Calculated properties

RhPdPtSn (Pmmm, #47) by r²SCAN -> unit cell volume 63.12 Å³, number of formula units Z 1, volume per atom 15.78 Å³
Ir4CuPd5 (P2/m, #10) by r²SCAN -> unit cell volume (Z = 1) 143.0 Å³